Simulation summary

crystal  symmetry  theory  remark  result
RbAuSeO2  #15  DFT (r2SCAN)  -  unit cell volume (Z = 4) 458.8 Å³
VMo2B2  #65  DFT (r2SCAN)  -  unit cell volume 109.0 Å³; number of atoms in the cell 10
AlCr2VO6  R3  r2SCAN+U  -  unit cell volume (hexagonal axes) 286.2 Å³; number of atoms in the cell 30
LuCo4B  #191  DFT (r2SCAN)  doubtful  unit cell volume 143.2 Å³; number of atoms in the cell 12